Computed values

In2HgTe3Se (Cm) / PET-OMAD-S (machine-learned potential) / volume of the conventional unit cell (Z = 2) 465.0 Å³
PtFe2Co3 (Pmm2) / DFT-PBEsol / unit-cell volume (6 atoms) 69.64 Å³